Simulation summary

Within DFT-r2SCAN, Hf$_4$C$_3$N (R-3m, no. 166) is found to have a unscreened plasma energy of free electrons of 4.70 eV, a least unscreened plasma energy over polarisations of 3.56 eV, a lowest plasmon of 22.00 eV, an interband onset of 0.34 eV, a sunlight absorbed by an opaque piece of 55 % and a daylight through a 10 nm film of 48 %.

Within DFT-r2SCAN, BaSI (Immm, no. 71) (remark: without LO-TO splitting) is found to have a top optical phonon of 488 cm⁻¹.

Within r2SCAN+rVV10 shifted to the HSE06 gap, K$_2$PbSnCl$_6$ (R3, no. 146) is found to have a refractive index at long wavelengths of 1.89, an electronic permittivity of 3.56, a refractive index at 589 nm of 1.96, a birefringence at long wavelengths of 0.036, a birefringence at 589 nm of 0.042 and a Abbe number of 15.

C10H12AgN5O3 (No. 15) was studied in r2SCAN+rVV10, where its energy of formation equals -0.1 eV per atom.

Within r2SCAN with HSE06 band edges, a Se vacancy defect in LaCuSe$_2$ (P2$_1$/c, no. 14) (site 4e, (x, y, z) = (0.41, 0.11, 0.72), μ limit with the lowest defect E$_{form}$) (remark: further charges may be stable) is found to have a formation energy with Fermi level in mid gap of 2.88 eV.

K2WCl4F2 (C2/m) was studied in r2SCAN+U+rVV10, where its energy above hull equals 0.0 meV/atom and its density equals 3.68 g/cm³.

cubic ZnAl$_2$O$_4$(111) on top of hexagonal GaN(11-20) was studied in r2SCAN+rVV10, where its shortest distance across equals 1.78 Å.

Ca$_3$Ta$_4$O$_{12}$F$_2$ (R-3m, no. 166) was studied in DFT-r2SCAN, where its energy of formation equals -3.4 eV per atom.

Within DFT-r2SCAN, LaTaRh2Sb2 (Pmn21) is found to have a mean Bader charge (La) of 1.46 e, a mean Bader charge (Ta) of 1.47 e, a mean Bader charge (Rh) of -1.11 e and a mean Bader charge (Sb) of -0.35 e.

TiTa$_2$Nb$_2$B$_6$ (Cmmm, no. 65) was studied in DFT-r2SCAN, where its elastic constant (C11) equals 595 GPa, its elastic constant (C12) equals 116 GPa, its elastic constant (C13) equals 157 GPa, its elastic constant (C22) equals 582 GPa, its elastic constant (C23) equals 152 GPa and its elastic constant (C33) equals 503 GPa.

Y$_2$InCu$_3$O$_6$ (C2/m, no. 12) (pressurized to 8 GPa) was studied in DFT-HSE06, where its calculated band gap equals 3.4 eV.

Within DFT-r2SCAN, ScP$_5$ (P2$_1$/m, no. 11) (at 300 kelvin) is found to have a median free path (heat carriers) of 39 nm, a median speed (heat carriers) of 3.6 km/s and a median lifetime (heat carriers) of 11 ps.